First-principles data

Sc2Pt9Ge (P4/mmm) by r2SCAN meta-GGA => volume 15.6 Å³/atom
Zn9In(CN2)10 (P1), no spin by r2SCAN meta-GGA => volume 13.4 Å³/atom